Simulation summary

Q: What does hybrid DFT (HSE06) give for ordered Sn0.125Ge0.875Te(11-20) surface in R3m (SnGe3Te4 termination above Ge4Te4, from the bulk band edges)?
A: The surface ionization energy is 4.51 eV.

Q: What does DFT (r2SCAN) give for Ga2La3Si2 in C2/m?
A: The elastic constant (C46) is 8.1 GPa.

Task: estimate the SOGGA result for F2Ra2Se in I4/mmm.
Answer: highest zone-centre vibration of the computed cell 284.4 cm⁻¹

Task: estimate the DFT (r2SCAN) result for MnRuSn4 in I4/mcm.
Answer: states at Fermi level with spin-orbit coupling 0.11 per eV per atom

Q: What does DFT (r2SCAN) give for Co2MnSe4 in C2/m (at 600 K)?
A: The frequency below which heat is carried in 100 nm grains (50%) is 73 cm-1 and the frequency below which heat is carried in 100 nm grains (90%) is 146 cm-1.

Task: estimate the r2SCAN+rVV10 shifted to the HSE06 gap result for SrYAgTe3 in Cmcm.
Answer: refractive index at 589 nm (along a) 3.23, refractive index at 589 nm (along b) 3.28 and refractive index at 589 nm (along c) 3.22

Q: What does DFT (r2SCAN) give for Ca2Ag3Ga4Sn in P-4m2?
A: The states at the Fermi level is 0.36 per eV per atom.

Q: What does DFT (r2SCAN) give for Ag5Cu2 in I4/mmm (remark: metallic, and in good metals electrons carry most of the heat)?
A: The bulk over shear modulus is 3.45, the longitudinal sound speed is 3.96 km/s, the transverse sound speed is 1.81 km/s, the mean sound speed is 2.04 km/s, the Debye temperature is 243 K and the minimum lattice thermal conductivity is 0.67 W/(m K).

Task: estimate the hybrid DFT (HSE06) result for a (110) film of EuIn4 (about 9 Å thick, with Tl for the outermost In) (remark: doubtful).
Answer: spin polarisation near the Fermi level 0.23 %

Task: estimate the DFT (PBEsol) result for Al3Y2Zn in P3m1.
Answer: lowest optical phonon at the zone centre (negative if imaginary) 94.37 cm⁻¹, resistivity from phonons at 300 K (in the basal plane) 30.70 μΩ cm, resistivity from phonons at 300 K (along c) 99.88 μΩ cm, electron-phonon coupling constant λ 0.445 and electrons' mean free path at 300 K 5.954 nm

Q: What does r2SCAN shifted to the HSE06 gap give for Ac2O5Ru in I4/m?
A: The calculated onset above band gap is 0.16 eV, the onset of direct absorption at 10 per μm is 3.08 eV, the direct absorption at 589 nm is 0.00 per μm and the efficiency of an ideal solar cell 0.5 μm thick by direct absorption is 11.0 %.

Q: What does DFT (r2SCAN) give for Li2CaHgCl6 in R3?
A: The energy above hull is 33 meV/atom, the cohesive energy is 3.21 eV/atom, the density is 3.41 g/cm³ and the formation energy with spin-orbit coupling is -1.853 eV/atom.

Q: What does DFT (r2SCAN) give for the Li_{i} defect in glassy La2Si2O7 (averaged over sites) (remark: the same calculation in HSE06 failed its lab check; a learned potential made the glass)?
A: The transition level above valence band (+1/0) is 4.12 eV.

Q: What does r2SCAN shifted to the HSE06 gap give for Au2CrFeS4 in P-3m1?
A: The calculated onset above band gap is 0.18 eV, the onset of direct absorption at 10 per μm is 2.15 eV, the direct absorption at 589 nm is 6.6 per μm and the efficiency of an ideal solar cell 0.5 μm thick by direct absorption is 27.0 %.

Task: estimate the r2SCAN+rVV10 with HSE06 band edges result for P3121 GeO2(10-11) covered by Ia-3 In2O3(100).
Answer: valence offset (film less substrate) 2.22 eV and conduction offset (film less substrate) -0.606 eV

Task: estimate the r2SCAN with spin–orbit coupling result for CuHg2AlTe4 in Pmn21 (remark: The undoped crystal's own electrons and holes change the coefficient by 10 μV/K or more up to 10¹⁸ per cm³ at 600 K and up to 10¹⁹ at 900 K, and the second set's often at heavier doping and lower temperature too. Those values, of which some even have their sign reversed, hang on the gap, and on giving electrons and holes the same relaxation time. r2SCAN usually makes a gap too narrow. HSE06 gives these bands a gap of 0.80 eV).
Answer: undoped Seebeck coefficient (a, 900 K) -178 μV/K, undoped Seebeck coefficient (b, 600 K) -254 μV/K and undoped Seebeck coefficient (b, 900 K) -194 μV/K

Task: estimate the DFT (r2SCAN) result for Co2GaRuSc4 in R-3m.
Answer: mean spins with what they induce (Co) 0.82 μB

Task: estimate the PET-OMat-S (machine-learned potential) result for K substituting for Sr in SrAg2S2 in Fddd (1 in 6).
Answer: substitution energy 2.36 eV

Q: What does DFT (r2SCAN) give for Fe4GaGe3 in R3?
A: The density is 8.15 g/cm³.

Task: estimate the MACE-MPA-0 (machine-learned potential) result for Al2GeRu2 in P-3m1.
Answer: shear modulus (Hill average) 67.52 GPa, Young's modulus (Hill average) 176.5 GPa, elastic constant C11 234.4 GPa, elastic constant C12 114.8 GPa, elastic constant C13 103.5 GPa and elastic constant C33 259.4 GPa

Q: What does DFT (r2SCAN) give for glassy ITZO (Sn:Zn:In = 54:35:11) (remark: a learned potential made the glass)?
A: The static dielectric constant is 14.602.

Q: What does DFT (r2SCAN) give for LaCu8Al4 in I4/mmm?
A: The permittivity at 633 nm (ε1) is -7.5 and the permittivity at 633 nm (ε2) is 15.

Task: estimate the DFT (r2SCAN) result for Zr3Ir2Au3 in P-62m.
Answer: unscreened plasma energy of free electrons 3.58 eV, least unscreened plasma energy over polarisations 3.50 eV, lowest plasmon 12.86 eV, plasmonic quality −ε1/ε2 at 633 nm 0.02, sunlight absorbed by an opaque piece 42 % and daylight through a 10 nm film 28 %

Task: estimate the DFT (r2SCAN) result for Cu4Sc in I4/m.
Answer: states at the Fermi level 0.30 per eV per atom

Q: What does DFT (PBEsol) give for NiPtSe2 in Pnnm?
A: The density of states within about 0.2 eV of the Fermi level is 0.605 states/eV per atom.

Q: What does PET-OMAD-S (machine-learned potential) give for chalcopyrite AgAlSe2 in I-42d?
A: The elastic constant C44 is 11.46 GPa, the Poisson's ratio (Hill average) is 0.397, the longitudinal speed of sound in a polycrystal is 3.897 km/s, the transverse speed of sound in a polycrystal is 1.612 km/s and the elastic Debye temperature is 188.0 K.

Q: What does r2SCAN+U give for Co6OF11 in Amm2?
A: The site moments (O) is 0.38 μB.

Q: What does DFT (r2SCAN) give for GaHf5Sb3 in P63/mcm?
A: The electrons per atom (filled shells, Sb 5s) is 1.4, the band centre from the Fermi level (filled shells, Sb 5s) is -10.80 eV, the electrons per atom (filled shells, Sb 5p) is 3.4 and the band centre from the Fermi level (filled shells, Sb 5p) is -4.29 eV.

Q: What does DFT (r2SCAN) give for Ag2InY2 in P4/mbm (remark: metallic, and in good metals electrons carry most of the heat)?
A: The bulk over shear modulus is 2.58, the longitudinal sound speed is 3.96 km/s, the transverse sound speed is 2.00 km/s, the mean sound speed is 2.24 km/s, the Debye temperature is 232 K and the minimum lattice thermal conductivity is 0.53 W/(m K).

Q: What does r2SCAN+rVV10 give for Se4SnY5 in I4/m?
A: The states at the Fermi level per eV per atom of its element (Y 4d) is 0.63, the states at the Fermi level per eV per atom of its element (Sn 5s) is 0.006, the states at the Fermi level per eV per atom of its element (Sn 5p) is 0.18 and the states at the Fermi level per eV per atom of its element (Se 4p) is 0.068.

Q: What does DFT (PBEsol) give for BaGa2In2(1 0 0) surface in I4/mmm (thickness t = 7.1 Å)?
A: The work function is 3.85 eV.

Task: estimate the r2SCAN+rVV10 result for Ba6Se5Te in C2/m.
Answer: gap slope with pressure -45.3 meV/GPa, calculated gap slope with log volume 1.76 eV, calculated least direct gap slope with log volume 2.00 eV and hydrostatic bulk modulus 38.9 GPa